Computed values

Q: What does r2SCAN+rVV10 give for α-AgSbS₂ (space group C2/c)?
A: The energy of the next band above the CBM at the same k-point, relative to the CBM is 0.22 eV, the closest approach in energy of the top valence band to the next lower band around the VBM is 0.10 eV, the m_h* along the lightest direction is 0.92 m0, the maximum eigenvalue of the hole effective-mass tensor is 1.72 m0, the splitting between the spin-up and spin-down valence band maxima is 0.00 eV and the energy separation between the highest and second-highest valence bands at the VBM k-point is 0.30 eV.